First-principles data

crystal; space group; case; method; remark; result
amorphous 84.8SiO2·4.3Al2O3·4.3La2O3·6.5TiO2; -; -; HSE; a learned potential made the glass; calculated gap with tail states 4.984 eV
Ca3Al2O6; I4/mmm; interstitial Al; HSE; further charges may be stable; "transition level above valence band (+3/+2) 3.28 eV; transition level below conduction band (+3/+2) 0.92 eV; transition level above valence band (+2/+1) 3.57 eV; transition level below conduction band (+2/+1) 0.63 eV"
Na2TcF7; C2/c; -; r²SCAN shifted to the HSE06 gap; -; "onset of direct absorption at 1 per μm 3.96 eV; calculated onset above band gap 0.07 eV; onset of direct absorption at 10 per μm 6.31 eV; direct absorption at 589 nm 0.00 per μm; efficiency of an ideal solar cell 0.5 μm thick by direct absorption 0.0 %"
CrThS3; Pnma; -; r²SCAN+rVV10; -; bulk modulus 83 GPa
Pu₃TeCl₇; P3m1; -; r²SCAN+rVV10; -; "mean Bader charge (Pu) 1.93 e; mean Bader charge (Te) -0.95 e; mean Bader charge (Cl) -0.69 e"
CaTi2O(PO4)2; Pnma; -; r²SCAN+U shifted to the HSE06 gap; -; "refractive index at 589 nm (along a) 1.81; refractive index at 589 nm (along b) 1.80; refractive index at 589 nm (along c) 1.78"
Sn₂AuBa₂; C2/m; -; r²SCAN; metallic, and in good metals electrons carry most of the heat; "bulk over shear modulus 1.94; longitudinal sound speed 2.98 km/s; transverse sound speed 1.65 km/s; mean sound speed 1.83 km/s; Debye temperature 167 K; minimum lattice thermal conductivity 0.33 W/(m K)"
Ti₄K₄OBr₁₂; C2/m; -; r²SCAN+U+rVV10 shifted to the HSE06 gap; -; "refractive index at 589 nm (at 11° from a) 2.62; refractive index at 589 nm (along b) 1.87; refractive index at 589 nm (at 56° from c) 1.99"